orthorhombic lanthanum yttrium oxide, oxygen interstitial (O_i), Δμ at the growth limit of lowest defect ΔH_f by r2SCAN with HSE06 band edges (remark: further charges may be stable) → formation energy with Fermi level in mid gap -0.33 eV